First-principles data

With PBEsol+DMFT, we obtain for Ga_Al in tetragonal Ni2CuAl [I4/mmm] (1 of 8 replaced) a highest long-lived on-site d-electron moment in the paramagnetic (PM) phase of 0.044 Bohr magnetons and a largest equal-time local magnetic moment of any d shell of 0.961 Bohr magnetons.
With PBEsol+DMFT, we obtain for LiLa2FeO6 [R-3] (remark: not the ground state) a highest long-lived on-site d-electron moment in the paramagnetic (PM) phase of 2.825 Bohr magnetons and a largest equal-time local magnetic moment of any d shell of 3.092 Bohr magnetons.
With PBEsol+DMFT, we obtain for monoclinic Mn2TiS4 [Cm] ((001) biaxial strain, ε = +1.6%) a highest long-lived on-site d-electron moment in the paramagnetic (PM) phase of 4.366 Bohr magnetons and a largest equal-time local magnetic moment of any d shell of 4.427 Bohr magnetons.
Calculations on orthorhombic Ta2AlCo5 [C222] (+1.2% uniaxial strain parallel to [100]) with PBEsol+DMFT yield a highest long-lived on-site d-electron moment in the paramagnetic (PM) phase of 0.576 Bohr magnetons, a largest equal-time local magnetic moment of any d shell of 1.532 Bohr magnetons and an effective mass enhancement of 1.633.
Calculations on orthorhombic Co2Pd2Ni3 [Imm2] with PBEsol+DMFT yield a highest long-lived on-site d-electron moment in the paramagnetic (PM) phase of 1.666 Bohr magnetons and a largest equal-time local magnetic moment of any d shell of 1.898 Bohr magnetons.
With PBEsol+DMFT, we obtain for 1T-VSe2 [P-3m1] a highest long-lived on-site d-electron moment in the paramagnetic (PM) phase of 0.662 Bohr magnetons and a largest equal-time local magnetic moment of any d shell of 1.947 Bohr magnetons.
Calculations on the (110) surface of Fe4ZnGa [C2/m] (3.5 Å film) with PBEsol+DMFT yield a highest long-lived on-site d-electron moment in the paramagnetic (PM) phase of 2.400 Bohr magnetons and a largest equal-time local magnetic moment of any d shell of 2.653 Bohr magnetons.
Calculations on the (001) facet of tetragonal Nb4CrN5 [I4/m] (thickness t = 4.3 Å) with PBEsol+DMFT yield a highest long-lived on-site d-electron moment in the paramagnetic (PM) phase of 4.121 Bohr magnetons and a largest equal-time local magnetic moment of any d shell of 4.236 Bohr magnetons.
Calculations on FeC2 [Pmmn] with PBEsol+DMFT yield a highest long-lived on-site d-electron moment in the paramagnetic (PM) phase of 0.591 Bohr magnetons, a largest equal-time local magnetic moment of any d shell of 1.813 Bohr magnetons and an effective mass enhancement of 1.856.
Calculations on trigonal CoNiCu [P3m1] with PBEsol+DMFT yield a highest long-lived on-site d-electron moment in the paramagnetic (PM) phase of 0.922 Bohr magnetons, a largest equal-time local magnetic moment of any d shell of 1.631 Bohr magnetons and an effective mass enhancement of 2.326.
With PBEsol+DMFT, we obtain for tetragonal Cu2AuGaSe4 [I-42m] ((100) biaxial strain, ε = +1%) a highest long-lived on-site d-electron moment in the paramagnetic (PM) phase of 0.016 Bohr magnetons, a largest equal-time local magnetic moment of any d shell of 0.373 Bohr magnetons and an effective mass enhancement of 1.004.
Calculations on BC2V6 [R-3] (+1% biaxial strain in the (0001) plane) with PBEsol+DMFT yield a highest long-lived on-site d-electron moment in the paramagnetic (PM) phase of 0.165 Bohr magnetons, a largest equal-time local magnetic moment of any d shell of 1.779 Bohr magnetons and an effective mass enhancement of 1.194.
Calculations on hexagonal CrV2WN4 [P-6m2] with PBEsol+DMFT yield a highest long-lived on-site d-electron moment in the paramagnetic (PM) phase of 0.537 Bohr magnetons, a largest equal-time local magnetic moment of any d shell of 1.988 Bohr magnetons and an effective mass enhancement of 1.342.
With PBEsol+DMFT, we obtain for Sc3CrHf3N8 [R-3m] a highest long-lived on-site d-electron moment in the paramagnetic (PM) phase of 2.692 Bohr magnetons and a largest equal-time local magnetic moment of any d shell of 2.989 Bohr magnetons.
Calculations on rhombohedral Mg2Fe3Sn [R-3m] with PBEsol+DMFT yield a highest long-lived on-site d-electron moment in the paramagnetic (PM) phase of 1.700 Bohr magnetons and a largest equal-time local magnetic moment of any d shell of 2.258 Bohr magnetons.
Calculations on L21 NbRu2Al (-1.6% uniaxial strain parallel to [001]) with PBEsol+DMFT yield a highest long-lived on-site d-electron moment in the paramagnetic (PM) phase of 0.059 Bohr magnetons and a largest equal-time local magnetic moment of any d shell of 1.650 Bohr magnetons.
Calculations on hexagonal TiWAs [P-62m] with PBEsol+DMFT yield a highest long-lived on-site d-electron moment in the paramagnetic (PM) phase of 0.056 Bohr magnetons, a largest equal-time local magnetic moment of any d shell of 1.578 Bohr magnetons and an effective mass enhancement of 1.057.
Calculations on the (100) facet of tetragonal TaNbSn [I4mm] (thickness t = 3.5 Å) with PBEsol+DMFT yield a highest long-lived on-site d-electron moment in the paramagnetic (PM) phase of 0.132 Bohr magnetons, a largest equal-time local magnetic moment of any d shell of 1.772 Bohr magnetons and an effective mass enhancement of 1.079.
Calculations on monoclinic Fe2Mn [C2/m] (+3% uniaxial strain parallel to [010]) with PBEsol+DMFT yield a highest long-lived on-site d-electron moment in the paramagnetic (PM) phase of 0.801 Bohr magnetons, a largest equal-time local magnetic moment of any d shell of 2.220 Bohr magnetons and an effective mass enhancement of 2.060.
Calculations on orthorhombic CoNi7B4 [Amm2] (-1% uniaxial strain parallel to [001]) with PBEsol+DMFT yield a highest long-lived on-site d-electron moment in the paramagnetic (PM) phase of 0.373 Bohr magnetons, a largest equal-time local magnetic moment of any d shell of 1.459 Bohr magnetons and an effective mass enhancement of 1.468.
With PBEsol+DMFT, we obtain for Sc_La in monoclinic LaMnF5 [C2/c] (1 of 4 replaced) (remark: not the ground state) a highest long-lived on-site d-electron moment in the paramagnetic (PM) phase of 4.914 Bohr magnetons and a largest equal-time local magnetic moment of any d shell of 4.922 Bohr magnetons.
Calculations on cubic La2IrPd [Fm-3m] with PBEsol+DMFT yield a highest long-lived on-site d-electron moment in the paramagnetic (PM) phase of 0.005 Bohr magnetons, a largest equal-time local magnetic moment of any d shell of 0.720 Bohr magnetons and an effective mass enhancement of 1.003.
Calculations on the (100) facet of tetragonal BaPd2InGe [P4/nmm] (thickness t = 9.0 Å) with PBEsol+DMFT yield a highest long-lived on-site d-electron moment in the paramagnetic (PM) phase of 0.019 Bohr magnetons, a largest equal-time local magnetic moment of any d shell of 0.704 Bohr magnetons and an effective mass enhancement of 1.007.
With PBEsol+DMFT, we obtain for B_C in orthorhombic VMoC [Pca2_1] (1 of 8 replaced) a highest long-lived on-site d-electron moment in the paramagnetic (PM) phase of 0.148 Bohr magnetons and a largest equal-time local magnetic moment of any d shell of 1.787 Bohr magnetons.